Computed values

With r2SCAN and r2SCAN+rVV10, we obtain for Sr5SeS4 in C2/m a static dielectric constant κ of 10.2. Calculations on Ni(SeO3)2 in P21/c with r2SCAN+U yield a static dielectric constant κ of 10.2. When Sr(NO3)2 (Pa-3) is measured, the static permittivity is 5.17 (Sr(NO3)2 structure, polycrystal, 298 K). With r2SCAN, we obtain for Sr(NO3)2 in Pa-3 a static dielectric constant κ of 5.6. With PBEsol, we obtain for rhombohedral ZnSiO$_3$ (zinc metasilicate) in R32 (-1.5% biaxial strain in the (0001) plane, other dimensions held) a static dielectric constant κ of 15.1. Calculations on monoclinic InAlTe$_3$ in Cc with r2SCAN and r2SCAN+rVV10 yield a static dielectric constant κ of 11.6. With PBEsol, we obtain for BaSrAsI in R3m (remark: doubtful) a static dielectric constant κ of 12.8. With r2SCAN, we obtain for tetragonal Ba$_2$HfO$_4$ in I4/mmm a static dielectric constant κ of 29.1. With r2SCAN and r2SCAN+rVV10, we obtain for CaBiS2F in P4/nmm a static dielectric constant κ of 123.0.